DFT results

With DFT (r2SCAN), we obtain for CsLuO₂ (P6₃mc) a formation energy from the elements of -2.8 eV/atom.